DFT results

The (10-12) surface plane of Mg2SrSb2 in #164 (half a plane of Sr termination above Mg) was studied in r²SCAN+rVV10, where its out-of-plane displacement of outer strontium atoms (positive away from the slab centre) equals -0.20 Å. The (100) surface plane of B2 BePd in #221 (half a plane of Be termination above Pd) was studied in DFT (r2SCAN), where its out-of-plane displacement of outer beryllium atoms (positive away from the slab centre) equals -0.33 Å. Within DFT (r2SCAN), the (010) surface plane of CrB-type calcium monosilicide (Ca termination above Si) is found to have an out-of-plane displacement of outer calcium atoms (positive away from the slab centre) of -0.07 Å. The (10-14) surface plane of YKO2 in #166 (O termination above KY) was studied in DFT (r2SCAN), where its out-of-plane displacement of outer oxygen atoms (positive away from the slab centre) equals -0.14 Å. Within DFT (r2SCAN), the (001) surface plane of Ir5RhB4 in #12 (half a plane of Ir termination above Ir and B) is found to have an out-of-plane displacement of outer iridium atoms (positive away from the slab centre) of -0.35 Å. The (010) surface plane of Fe3Ca2O8 in #2 (O termination above O and Fe) was studied in r²SCAN+U, where its out-of-plane displacement of outer oxygen atoms (positive away from the slab centre) equals -0.13 Å. Within DFT (r2SCAN), the (10-11) surface plane of GaPtO2 in #166 (half a plane of Pt termination above O) is found to have an out-of-plane displacement of outer platinum atoms (positive away from the slab centre) of -0.54 Å. Within r²SCAN+U, the (010) surface plane of SrNi2P2O8 in #2 (NiO termination above O, O, P and O) is found to have an out-of-plane displacement of outer oxygen atoms (positive away from the slab centre) of -0.05 Å and an out-of-plane displacement of outer nickel atoms (positive away from the slab centre) of -0.51 Å. The (10-14) surface plane of NZP-type SrZr4P6O24 (O termination above ZrO) was studied in DFT (r2SCAN), where its out-of-plane displacement of outer oxygen atoms (positive away from the slab centre) equals -0.03 Å.